Calculated properties

compound, symmetry, method, unit cell volume (Z = 2) [Å³]
LaRhPdGa2, I-4m2, DFT (r2SCAN), 191.1